tetragonal NpSbS (P4/nmm) was studied in DFT (PBEsol) (remark: another spin order may be lower), where its net magnetic moment equals 3.82 μB per formula unit.
Within HSEsol, Ca3(PO4)2 (R-3m) is found to have a net magnetic moment of 0.00 μB/formula unit.
Within HSEsol, orthorhombic TlBaPO4 (Pnma) is found to have a magnetic moment of 0.00 μB per formula unit.
Within r2SCAN meta-GGA, trigonal TlTiSbO6 (P312) is found to have a total spin moment of 0.00 μB per formula unit.
Within LAK, HgMnF6 (C2/m) (remark: another spin order may be lower) is found to have a net moment per formula unit of 3.00 μB.
orthorhombic SrV3NSe4 (Amm2) was studied in r2SCAN meta-GGA, where its total spin moment equals 0.00 μB per formula unit.
Au3AgNi2 (P4/mmm) was studied in AM05, where its net moment m per formula unit equals 0.30 μB.
orthorhombic GdCo2B6 (Immm) was studied in r2SCAN meta-GGA, where its total magnetic moment equals 0.00 μB per formula unit.
hexagonal NiInO3 (P63/mmc) was studied in r2SCAN meta-GGA, where its total magnetic moment equals 0.00 μB per formula unit.
tetragonal CaMg2Al2N4 (P4/m) was studied in DFT (PBE), where its total magnetic moment equals 0.00 μB/formula unit.
cubic Li6RhH8 (Fm-3m) was studied in DFT (PBEsol), where its magnetic moment per formula unit equals 0.00 μB.
Within r2SCAN meta-GGA, hexagonal NiPt3Si2 (P-62m) is found to have a total spin moment of 0.00 μB/formula unit.
tetragonal Rb2NiFeCl6 (P4/mmm) was studied in r²SCAN+U+rVV10, where its net moment per formula unit equals 0.00 μB.
rhombohedral Be7EuAu3 (R-3c) was studied in PBE+U (remark: another spin order may be lower), where its net moment per formula unit equals 7.02 μB.
Within r2SCAN meta-GGA, KCuZrSe3 (Cmcm) is found to have a net moment per formula unit of 0.00 μB.
orthorhombic Ac2BiTe (Pmmn) was studied in r2SCAN meta-GGA, where its net magnetic moment equals 0.00 μB/formula unit.
MnP-type rhodium monoarsenide was studied in r2SCAN meta-GGA, where its net moment m per formula unit equals 0.00 μB.
Within r2SCAN meta-GGA, rhombohedral Be5Ga2N2S5 (R3m) is found to have a total magnetic moment per formula unit of 0.00 μB.
rhombohedral Sr2HgO3 (R-3m) was studied in r²SCAN+rVV10, where its magnetic moment per formula unit equals 0.00 μB.
orthorhombic BiI2Cl (Immm) was studied in r²SCAN+rVV10, where its net magnetic moment equals 0.00 μB per formula unit.
Within HSE06 hybrid DFT, rhombohedral MgCoF6 (R-3) is found to have a total magnetic moment of 0.00 μB per formula unit.
Within BEEF-vdW, σ-nickel diphosphate (remark: not the ground state) is found to have a magnetic moment of 4.00 μB/formula unit.
Within mBEEF, orthorhombic FeRhNi4 (Amm2) is found to have a net magnetic moment of 6.83 μB per formula unit.
Within DFT (PBE), tetragonal CsCuMgSe2 (I-4m2) is found to have a magnetic moment of 0.00 μB/formula unit.